{"compound": "Cu(110)/1L GaS junction", "method": "r²SCAN+rVV10", "unrelaxed separation energy per unit area [J m-2]": 0.746, "monolayer–substrate separation [Å]": 2.181, "WF of the contact [eV]": 4.469, "vacuum-level shift ΔE_vac upon sheet adsorption [eV]": -0.384}